r2SCAN meta-GGA predicts that Ba2TiO4 (barium orthotitanate) (space group No. 12) (temperature: 200) has a four-phonon (4ph) share of scattering among the phonons responsible for heat transport at 200 K from the Peierls–Boltzmann equation in r2SCAN of 19 %.